Calculations on Ge3Si3N8 (Pm) with r2SCAN yield a volume of the unit cell of 158.9 Å³ and a number of formula units Z of 1.

Calculations on ZrMoRu2N2 (P4mm) with MACE-MPA-0 (machine-learned potential) yield a unit cell volume (6 atoms) of 78.14 Å³.

Calculations on PdCuAu (Cmcm) with r2SCAN yield a unit cell volume (12 atoms) of 177.0 Å³ and a volume per atom of 14.75 Å³.

Calculations on Hf2Co6B (Fm-3m) with PBEsol yield a unit cell volume of 411.7 Å³ and a number of formula units Z of 4.

With HSE06, we obtain for Sr2Sb2O7 weberite a unit cell volume of 597.1 Å³ and a number of formula units Z of 4.

Calculations on Zr2HfTiO8 (P1) with LDA yield a cell volume V (12 atoms) of 130.0 Å³.

Calculations on Mg4Cd4S4Te3Se (Imm2) with PBEsol yield a cell volume V of 880.2 Å³, a number of atoms in the cell of 32 and a volume per atom of 27.51 Å³.

With r2SCAN, we obtain for Mg2Zn2CdS5 (Cm) a conventional cell volume of 437.3 Å³ and a number of atoms in the cell of 20.

With r2SCAN, we obtain for Ag2InGaTe4 (I-4) a unit-cell volume of 518.1 Å³ and a number of formula units Z of 2.

With r2SCAN, we obtain for CoNiRh2 (P4/mmm) a cell volume of 50.36 Å³ and a number of atoms in the cell of 4.

With LDA, we obtain for Sn2SbCl (P-6m2) a conventional cell volume (4 atoms) of 115.6 Å³ and a volume per atom of 28.89 Å³.

Calculations on MgS (F-43m) with PBEsol yield a cell volume V (Z = 4) of 180.3 Å³ and a volume per atom of 22.54 Å³.